HSE06+D3 gives N2O3 in P212121 a unit cell volume of 302.6 Å³ and a number of formula units Z of 4.
r2SCAN meta-GGA gives HfTi2WC4 in P63/mmc a unit cell volume of 171.0 Å³ and a number of atoms in the cell of 16.
PET-OMat-S (machine-learned potential) gives Ba2 Co1 O6 V1 in #225 a unit cell volume (40 atoms) of 517.0 Å³ and a volume per atom of 12.92 Å³.
SevenNet-0 (machine-learned potential) predicts that Pd1 Ta1 in #123 has a unit cell volume (Z = 1) of 33.17 Å³.
PET-MAD-S 1.6 (machine-learned potential) gives Mo1 Nb2 W1 in #225 a unit cell volume of 271.4 Å³ and a number of formula units Z of 4.
GGA-PBE predicts that Ag2 Gd1 in #139 has a unit cell volume (Z = 2) of 134.3 Å³.
r2SCAN+SOC predicts that Bi1 Cu1 S4 Zr1 in #74 has a unit cell volume of 625.6 Å³, a number of atoms in the cell of 28 and a volume per atom of 22.34 Å³.
r2SCAN+rVV10 gives As2 Ba1 Pd2 Sr1 in #164 a unit cell volume of 147.3 Å³ and a number of atoms in the cell of 6.
r2SCAN meta-GGA gives Br6 Cs2 Mn1 in #225 a unit cell volume (Z = 4) of 1242 Å³.
BLYP+U predicts that NaSbSe2 in R-3m has a unit cell volume (hexagonal axes, 12 atoms) of 338.4 Å³.
r2SCAN meta-GGA predicts that Li1 Mn1 S3 Ta1 in #156 has a unit cell volume (6 atoms) of 101.9 Å³ and a volume per atom of 16.99 Å³.
r2SCAN meta-GGA gives Ge1 Mg3 S4 Sc2 in #12 a unit cell volume (Z = 4) of 747.2 Å³.
GGA-PBE gives Pt1 V3 Zn8 in #123 (remark: not the ground state; doubtful) a unit cell volume (12 atoms) of 170.8 Å³.
GGA-PBEsol gives In1 La1 Lu2 in #123 a unit cell volume of 110.4 Å³, a number of atoms in the cell of 4 and a volume per atom of 27.59 Å³.
HSE06 hybrid DFT gives Cs1 K1 Si1 Te4 Zn1 in #23 a unit cell volume (Z = 2) of 567.3 Å³.
LAK gives tetragonal PdO in P42/mmc a unit cell volume of 52.98 Å³, a number of formula units Z of 2 and a volume per atom of 13.24 Å³.
B3LYP predicts that Heusler Co2TiSn in Fm-3m has a unit cell volume (16 atoms) of 231.7 Å³ and a volume per atom of 14.48 Å³.
r2SCAN+rVV10 gives Ce1 Cl5 Li1 in #15 a unit cell volume of 812.8 Å³, a number of atoms in the cell of 28 and a volume per atom of 29.03 Å³.
r2SCAN meta-GGA predicts that Cu4 Hf1 Lu1 in #123 has a unit cell volume of 93.18 Å³, a number of atoms in the cell of 6 and a volume per atom of 15.53 Å³.
r2SCAN+D4 gives hydrogen silsesquioxane in #150 a unit cell volume (Z = 1) of 101.4 Å³.
GGA-PBE gives Al1 Ga1 P2 in #25 a unit cell volume of 253.5 Å³ and a number of formula units Z of 3.
HSE06 hybrid DFT gives WIrCoCu in F-43m a unit cell volume of 214.8 Å³ and a number of atoms in the cell of 16.
r2SCAN+rVV10 predicts that As1 Ba1 Fr1 Se4 in #11 has a unit cell volume of 478.8 Å³ and a number of formula units Z of 2.
r2SCAN meta-GGA gives Mg6 Nb1 O8 in #13 a unit cell volume (Z = 4) of 616.8 Å³.
GGA-PBEsol gives O8 Si3 Sn1 in #65 a unit cell volume of 213.2 Å³ and a number of formula units Z of 2.
r2SCAN+rVV10 predicts that Cd2 Na3 Np1 Se6 in #12 has a unit cell volume of 578.9 Å³ and a number of atoms in the cell of 24.
r2SCAN meta-GGA predicts that ZrTi2N3 in C2/m has a unit cell volume (Z = 4) of 249.4 Å³.
DFT-LDA predicts that lithium hexafluorogermanate in #162 has a unit cell volume of 83.89 Å³, a number of atoms in the cell of 9 and a volume per atom of 9.321 Å³.
SevenNet-l3i5 (machine-learned potential) predicts that Cd5 Hg1 O6 in #12 has a unit cell volume of 334.8 Å³, a number of atoms in the cell of 24 and a volume per atom of 13.95 Å³.
r2SCAN meta-GGA gives Bi1 Cu1 Yb1 in #186 a unit cell volume (Z = 2) of 138.7 Å³ and a volume per atom of 23.12 Å³.
HSEsol gives I3 K1 O13 V2 in #46 a unit cell volume of 1104 Å³, a number of formula units Z of 4 and a volume per atom of 14.52 Å³.
revTPSS predicts that MgAl2O4 spinel in Fd-3m has a unit cell volume of 536.5 Å³ and a number of atoms in the cell of 56.